CuAlCl4 (space group P-42c), Cu vacancy, in the growth that favours it most / r²SCAN with HSE06 band edges (remark: further charges may be stable) / ΔEf(q = 0) with the Fermi energy at the VBM 0.29 eV / ΔEf(q = -1) with the Fermi energy at the VBM 1.56 eV
monoclinic Bi1 Se2 (space group C2/m, no. 12), P_Se, site 4i at 0.42 0 0.04, in the growth that favours it most / r²SCAN+rVV10 with HSE06 band edges (remark: further charges may be stable) / ΔEf(q = +3) with the Fermi energy at the VBM 0.00 eV / ΔEf(q = +1) with the Fermi energy at the VBM 1.30 eV / ΔEf(q = -1) with the Fermi energy at the VBM 1.89 eV
orthorhombic B3 Ca4 K1 O9 (space group Ama2, no. 40), Be_B, site 4b at 0.25 0.33 0.82, in the growth that favours it most / r²SCAN with HSE06 band edges / ΔEf(q = +1) with the Fermi energy at the VBM 0.91 eV / ΔEf(q = 0) with the Fermi energy at the VBM 1.82 eV / ΔEf(q = -1) with the Fermi energy at the VBM 2.77 eV
rhombohedral Sb3 Sc1 Te6 (space group R-3m, no. 166), Zr_Sc, in the growth that favours it most / r²SCAN+rVV10 with HSE06 band edges (remark: further charges may be stable) / ΔEf(q = +1) with the Fermi energy at the VBM 0.04 eV / ΔEf(q = 0) with the Fermi energy at the VBM 0.95 eV
trigonal As2 O6 Pb1 (space group P-31m, no. 162), O_i, in the growth that favours it most / r²SCAN with HSE06 band edges / ΔEf(q = +3) with the Fermi energy at the VBM 3.18 eV / ΔEf(q = +2) with the Fermi energy at the VBM 2.85 eV / ΔEf(q = +1) with the Fermi energy at the VBM 2.34 eV / ΔEf(q = 0) with the Fermi energy at the VBM 2.78 eV / ΔEf(q = -1) with the Fermi energy at the VBM 5.00 eV / ΔEf(q = -2) with the Fermi energy at the VBM 7.30 eV
orthorhombic Ag2 O4 W1 (space group Pnnm, no. 58), V_O, site 8h at 0.19 0.42 0.26, in equilibrium with the phases into which the crystal would decompose / r²SCAN with HSE06 band edges (remark: further charges may be stable) / ΔEf(q = +2) with the Fermi energy at the VBM -0.39 eV / ΔEf(q = +1) with the Fermi energy at the VBM 1.63 eV / ΔEf(q = 0) with the Fermi energy at the VBM 3.13 eV / ΔEf(q = -1) with the Fermi energy at the VBM 5.62 eV
monoclinic Mg3 Se1 Te2 (space group Cc, no. 9), H_i, in the growth that favours it most / r²SCAN+rVV10 with HSE06 band edges / ΔEf(q = +1) with the Fermi energy at the VBM 0.64 eV / ΔEf(q = -1) with the Fermi energy at the VBM 3.45 eV
moganite (SiO2), N_O, site 8f at 0.21 0.43 0.69, in the growth that favours it most / r²SCAN with HSE06 band edges / ΔEf(q = +1) with the Fermi energy at the VBM 1.21 eV / ΔEf(q = 0) with the Fermi energy at the VBM 2.56 eV / ΔEf(q = -1) with the Fermi energy at the VBM 6.29 eV
spurrite Ca5Si2O8(CO3), F_O, site 4e at 0.03 0.15 0.62, in the growth that favours it most / r²SCAN with HSE06 band edges (remark: further charges may be stable) / ΔEf(q = +1) with the Fermi energy at the VBM -1.87 eV
monoclinic Au2 O11 Se4 (space group C2/c, no. 15), O_i, in equilibrium with the phases into which the crystal would decompose / r²SCAN with HSE06 band edges / ΔEf(q = +2) with the Fermi energy at the VBM 0.87 eV / ΔEf(q = +1) with the Fermi energy at the VBM 0.73 eV / ΔEf(q = 0) with the Fermi energy at the VBM 1.22 eV / ΔEf(q = -1) with the Fermi energy at the VBM 4.78 eV / ΔEf(q = -2) with the Fermi energy at the VBM 7.07 eV
hexagonal Cu1 Ge1 S7 Y3 (space group P6_3, no. 173), V_Cu, in the growth that favours it most / r²SCAN with HSE06 band edges / ΔEf(q = +1) with the Fermi energy at the VBM 0.64 eV / ΔEf(q = -1) with the Fermi energy at the VBM 1.26 eV
tetragonal Hg1 Te2 Zn1 (space group P-4m2, no. 115), Te_Hg, in the growth that favours it most / r²SCAN+rVV10 with HSE06 band edges / ΔEf(q = +2) with the Fermi energy at the VBM 1.22 eV / ΔEf(q = +1) with the Fermi energy at the VBM 1.27 eV / ΔEf(q = 0) with the Fermi energy at the VBM 1.52 eV / ΔEf(q = -1) with the Fermi energy at the VBM 2.56 eV / ΔEf(q = -2) with the Fermi energy at the VBM 3.46 eV
cubic H6 Li2 Pt1 (space group Fm-3m, no. 225), Cd_Li, in equilibrium with the phases into which the crystal would decompose / r²SCAN with HSE06 band edges / ΔEf(q = +1) with the Fermi energy at the VBM -1.55 eV / ΔEf(q = 0) with the Fermi energy at the VBM 2.31 eV
RuAl2 (space group Fddd), B on Al's site, in the growth that favours it most / r²SCAN with HSE06 band edges / ΔEf(q = 0) with the Fermi energy at the VBM 1.43 eV
CaAl2Si2-type BaCd2As2, H_i, in the growth that favours it most / r²SCAN+rVV10 with HSE06 band edges / ΔEf(q = +1) with the Fermi energy at the VBM 1.09 eV / ΔEf(q = -1) with the Fermi energy at the VBM 2.16 eV
2H-MoS2 (space group P6_3/mmc, no. 194), N_i, in the growth that favours it most / r²SCAN+rVV10 with HSE06 band edges / ΔEf(q = +1) with the Fermi energy at the VBM 3.60 eV / ΔEf(q = 0) with the Fermi energy at the VBM 3.50 eV / ΔEf(q = -1) with the Fermi energy at the VBM 4.17 eV
orthorhombic LaInO3 (space group Pnma, no. 62), La_In, in the growth that favours it most / r²SCAN with HSE06 band edges / ΔEf(q = +2) with the Fermi energy at the VBM 0.99 eV / ΔEf(q = 0) with the Fermi energy at the VBM 1.17 eV
cubic Ba1 La2 O4 (space group Fd-3m, no. 227), Ba_i, in the growth that favours it most / r²SCAN with HSE06 band edges (remark: further charges may be stable) / ΔEf(q = +2) with the Fermi energy at the VBM -4.89 eV
two-layer pseudowollastonite (CaSiO3), O_i, in the growth that favours it most / r²SCAN with HSE06 band edges / ΔEf(q = +2) with the Fermi energy at the VBM 1.20 eV / ΔEf(q = +1) with the Fermi energy at the VBM 1.57 eV / ΔEf(q = 0) with the Fermi energy at the VBM 2.58 eV / ΔEf(q = -1) with the Fermi energy at the VBM 5.59 eV / ΔEf(q = -2) with the Fermi energy at the VBM 7.70 eV
rhombohedral As1 Ga1 S1 Zn1 (space group R3m, no. 160), V_As, in the growth that favours it most / r²SCAN with HSE06 band edges (remark: further charges may be stable) / ΔEf(q = -3) with the Fermi energy at the VBM 6.85 eV
orthorhombic CsOH·2H2O (space group Pca2_1, no. 29), Pr_Cs, site 4a at 0.08 0.06 0, in the growth that favours it most / r²SCAN with HSE06 band edges (remark: further charges may be stable) / ΔEf(q = +2) with the Fermi energy at the VBM -4.08 eV / ΔEf(q = +1) with the Fermi energy at the VBM 1.47 eV / ΔEf(q = 0) with the Fermi energy at the VBM 6.79 eV
rhombohedral K1 P3 Zn4 (space group R-3m, no. 166), P_i, in the growth that favours it most / r²SCAN with HSE06 band edges (remark: further charges may be stable) / ΔEf(q = 0) with the Fermi energy at the VBM 1.32 eV / ΔEf(q = -1) with the Fermi energy at the VBM 1.33 eV
wurtzite CdTe (space group P6_3mc, no. 186), I_Te, in the growth that favours it most / r²SCAN+rVV10 with HSE06 band edges / ΔEf(q = +1) with the Fermi energy at the VBM -0.69 eV / ΔEf(q = 0) with the Fermi energy at the VBM 0.91 eV / ΔEf(q = -1) with the Fermi energy at the VBM 3.09 eV
cubic Ge2 In6 O9 Pt1 (space group Fm-3m, no. 225), H_i, in the growth that favours it most / r²SCAN with HSE06 band edges / ΔEf(q = +1) with the Fermi energy at the VBM 0.04 eV / ΔEf(q = -1) with the Fermi energy at the VBM 4.48 eV